* Na3LiZr2Se6 [C2/m]: DFT-r2SCAN C11 83.7 GPa, C12 24.2 GPa, C13 20.9 GPa, C22 83.6 GPa, C23 21.6 GPa, C33 68.5 GPa
* RuAl2 [Fm-3m]: DFT-r2SCAN K_0 137 GPa